Computed values

crystal; symmetry; theory; result
Tutton's salt K2Zn(SO4)2·6H2O; -; r2SCAN; "field gradient Vzz (K) 0.67 ×10²¹ V/m²; field gradient's asymmetry (K) 0.70; quadrupole coupling size (K) 0.984 MHz; highest NQR line (K) 0.531 MHz; field gradient Vzz (Zn) -4.05 ×10²¹ V/m²; field gradient's asymmetry (Zn) 0.26"
NiAs-type MoN; P63/mmc; r2SCAN; "field gradient Vzz (Mo) -0.95 ×10²¹ V/m²; field gradient's asymmetry (Mo) 0.00; quadrupole coupling size (Mo) 0.505 MHz; highest NQR line (Mo) 0.152 MHz; field gradient Vzz (N) 1.21 ×10²¹ V/m²; field gradient's asymmetry (N) 0.00"
RbPbLaBr6; P-31c; r²SCAN+rVV10; "field gradient Vzz (La) 0.66 ×10²¹ V/m²; field gradient's asymmetry (La) 0.00; quadrupole coupling size (La) 3.28 MHz; highest NQR line (La) 0.703 MHz; field gradient Vzz (Br) -8.74 ×10²¹ V/m²; field gradient's asymmetry (Br) 0.88"
Rh8PdPt2; C2/m; r2SCAN; "field gradient Vzz (Pd) -0.36 ×10²¹ V/m²; quadrupole coupling size (Pd) 5.79 MHz; highest NQR line (Pd) 1.56 MHz"
Ra2Ca2Sb2O; I4/mmm; r²SCAN+rVV10; "field gradient Vzz (Sb) 3.30 ×10²¹ V/m²; field gradient's asymmetry (Sb) 0.00; quadrupole coupling size (Sb) 43.4 MHz; highest NQR line (Sb) 13.0 MHz; field gradient Vzz (O) 0.119 ×10²¹ V/m²; field gradient's asymmetry (O) 0.00"
CuBeAsO4; I-4; r2SCAN; "field gradient Vzz (Cu) 6.30 ×10²¹ V/m²; field gradient's asymmetry (Cu) 0.00; quadrupole coupling size (Cu) 33.5 MHz; highest NQR line (Cu) 16.7 MHz; field gradient Vzz (Be) -0.05 ×10²¹ V/m²; field gradient's asymmetry (Be) 0.00"
YMg2Pd4In; R-3m; r2SCAN; "field gradient Vzz (In) -3.71 ×10²¹ V/m²; field gradient's asymmetry (In) 0.00; quadrupole coupling size (In) 69.2 MHz; highest NQR line (In) 11.5 MHz"
RuBr3F; P2/c; r²SCAN+rVV10; "field gradient Vzz (Ru) -14.1 ×10²¹ V/m²; field gradient's asymmetry (Ru) 0.02; quadrupole coupling size (Ru) 157 MHz; highest NQR line (Ru) 47.1 MHz; field gradient Vzz (F) -12.2 ×10²¹ V/m²; field gradient's asymmetry (F) 0.87"
BaZnF4; Pnma; r2SCAN; "field gradient Vzz (Ba) -8.39 ×10²¹ V/m²; field gradient's asymmetry (Ba) 0.90; quadrupole coupling size (Ba) 47.9 MHz; highest NQR line (Ba) 27.0 MHz; field gradient Vzz (Zn) -4.15 ×10²¹ V/m²; field gradient's asymmetry (Zn) 0.94"
Na2SnSe3; C2/m; r²SCAN+rVV10; "field gradient Vzz (Sn) -0.74 ×10²¹ V/m²; field gradient's asymmetry (Sn) 0.12"
C2H7AgN6O; P21/c; r²SCAN+rVV10; "field gradient Vzz (Ag) -20.7 ×10²¹ V/m²; field gradient's asymmetry (Ag) 0.60; field gradient Vzz (O) -13.4 ×10²¹ V/m²; field gradient's asymmetry (O) 0.85; quadrupole coupling size (O) 8.28 MHz; highest NQR line (O) 2.24 MHz"
Sr6AsP2N; P21/c; r²SCAN+rVV10; "field gradient Vzz (N) 1.44 ×10²¹ V/m²; field gradient's asymmetry (N) 0.77; quadrupole coupling size (N) 0.711 MHz; highest NQR line (N) 0.670 MHz"
Sc2Ir3Ge; R-3m; r2SCAN; "field gradient Vzz (Sc) -0.25 ×10²¹ V/m²; field gradient's asymmetry (Sc) 0.00; quadrupole coupling size (Sc) 1.31 MHz; highest NQR line (Sc) 0.281 MHz; field gradient Vzz (Ge) -7.66 ×10²¹ V/m²; field gradient's asymmetry (Ge) 0.00"
ordered Ba0.75Sr0.25Sn3; Pmm2; r2SCAN; "field gradient Vzz (Sr) 1.84 ×10²¹ V/m²; field gradient's asymmetry (Sr) 0.36; quadrupole coupling size (Sr) 13.6 MHz; highest NQR line (Sr) 2.24 MHz"
CaZrZn17; R3m; r2SCAN; "field gradient Vzz (Ca) 0.22 ×10²¹ V/m²; field gradient's asymmetry (Ca) 0.00; quadrupole coupling size (Ca) 0.216 MHz; highest NQR line (Ca) 0.046 MHz; field gradient Vzz (Zr) -0.33 ×10²¹ V/m²; field gradient's asymmetry (Zr) 0.00"
Sc4Cu3Ga; R-3m; r2SCAN; "field gradient Vzz (Ga) -0.79 ×10²¹ V/m²; field gradient's asymmetry (Ga) 0.00; quadrupole coupling size (Ga) 3.29 MHz; highest NQR line (Ga) 1.64 MHz"
MgGa2Te4; R-3m; r²SCAN+rVV10; "field gradient Vzz (Mg) -0.015 ×10²¹ V/m²; field gradient's asymmetry (Mg) 0.00; quadrupole coupling size (Mg) 0.073 MHz; highest NQR line (Mg) 0.022 MHz; field gradient Vzz (Ga) -5.28 ×10²¹ V/m²; field gradient's asymmetry (Ga) 0.00"
YRu2Ga2B; P4/mmm; r2SCAN; "field gradient Vzz (Ga) -2.08 ×10²¹ V/m²; field gradient's asymmetry (Ga) 0.00; quadrupole coupling size (Ga) 8.61 MHz; highest NQR line (Ga) 4.31 MHz; field gradient Vzz (B) 1.59 ×10²¹ V/m²; field gradient's asymmetry (B) 0.00"
CuNiSe4; C2/m; r2SCAN; "field gradient Vzz (Cu) -2.21 ×10²¹ V/m²; field gradient's asymmetry (Cu) 0.26; quadrupole coupling size (Cu) 11.7 MHz; highest NQR line (Cu) 5.94 MHz; field gradient Vzz (Ni) -0.44 ×10²¹ V/m²; field gradient's asymmetry (Ni) 0.50"
V2Ni21B6; Fm-3m; r2SCAN; "field gradient Vzz (V) 0.00 ×10²¹ V/m²; field gradient Vzz (B) 0.31 ×10²¹ V/m²; field gradient's asymmetry (B) 0.00; quadrupole coupling size (B) 0.302 MHz; highest NQR line (B) 0.151 MHz"
SrPd2Sb; R-3m; r2SCAN; "field gradient Vzz (Sr) -6.13 ×10²¹ V/m²; field gradient's asymmetry (Sr) 0.00; quadrupole coupling size (Sr) 45.2 MHz; highest NQR line (Sr) 7.53 MHz; field gradient Vzz (Pd) 9.76 ×10²¹ V/m²; field gradient's asymmetry (Pd) 0.00"
HfZr2Co2Pd2As4; Pm; r2SCAN; "field gradient Vzz (Hf) 15.1 ×10²¹ V/m²; field gradient's asymmetry (Hf) 0.78; quadrupole coupling size (Hf) 1230 MHz; highest NQR line (Hf) 246 MHz"
Sc2CrGaC; P4/mmm; r2SCAN; "field gradient Vzz (Sc) -9.87 ×10²¹ V/m²; field gradient's asymmetry (Sc) 0.14; quadrupole coupling size (Sc) 52.5 MHz; highest NQR line (Sc) 11.2 MHz; field gradient Vzz (Cr) -14.5 ×10²¹ V/m²; field gradient's asymmetry (Cr) 0.00"
Mg2In9Bi; P4/mmm; r2SCAN; "field gradient Vzz (Mg) 0.09 ×10²¹ V/m²; field gradient's asymmetry (Mg) 0.00; quadrupole coupling size (Mg) 0.425 MHz; highest NQR line (Mg) 0.127 MHz; field gradient Vzz (Bi) 17.6 ×10²¹ V/m²; field gradient's asymmetry (Bi) 0.00"
La2Ir4InSi3; P-4m2; r2SCAN; "field gradient Vzz (La) 9.13 ×10²¹ V/m²; field gradient's asymmetry (La) 0.11; quadrupole coupling size (La) 45.5 MHz; highest NQR line (La) 9.73 MHz; field gradient Vzz (In) -5.88 ×10²¹ V/m²; field gradient's asymmetry (In) 0.00"
CaLa3Ir; P21; r2SCAN; "field gradient Vzz (Ca) -2.07 ×10²¹ V/m²; quadrupole coupling size (Ca) 2.04 MHz; highest NQR line (Ca) 0.436 MHz"
Cs3Bi2I6Cl3; P-3m1; r²SCAN+rVV10; "field gradient Vzz (Bi) -3.87 ×10²¹ V/m²; field gradient's asymmetry (Bi) 0.00; quadrupole coupling size (Bi) 39.5 MHz; highest NQR line (Bi) 6.58 MHz; field gradient Vzz (I) 46.1 ×10²¹ V/m²; field gradient's asymmetry (I) 0.00"
Cs2HgSn3Br8; R3m; r²SCAN+rVV10; "field gradient Vzz (Sn) 4.41 ×10²¹ V/m²; field gradient's asymmetry (Sn) 0.46"
Zr2Ru5InB2; P4/mbm; r2SCAN; "field gradient Vzz (Zr) 4.18 ×10²¹ V/m²; field gradient's asymmetry (Zr) 0.79; quadrupole coupling size (Zr) 17.8 MHz; highest NQR line (Zr) 4.87 MHz; field gradient Vzz (In) 4.72 ×10²¹ V/m²; field gradient's asymmetry (In) 0.00"
AuSnS2; R-3m; r²SCAN+rVV10; "field gradient Vzz (Sn) 2.12 ×10²¹ V/m²; field gradient's asymmetry (Sn) 0.00; field gradient Vzz (S) 2.32 ×10²¹ V/m²; field gradient's asymmetry (S) 0.00; quadrupole coupling size (S) 3.89 MHz; highest NQR line (S) 1.94 MHz"
Zr3Co4Ga2; C2/m; r2SCAN; "field gradient Vzz (Ga) 10.8 ×10²¹ V/m²; field gradient's asymmetry (Ga) 0.25; quadrupole coupling size (Ga) 44.8 MHz; highest NQR line (Ga) 22.6 MHz"
TiBiSb; Fmmm; r2SCAN; "field gradient Vzz (Ti) -2.72 ×10²¹ V/m²; field gradient's asymmetry (Ti) 0.10; quadrupole coupling size (Ti) 16.2 MHz; highest NQR line (Ti) 3.48 MHz; field gradient Vzz (Bi) -49.7 ×10²¹ V/m²; field gradient's asymmetry (Bi) 0.02"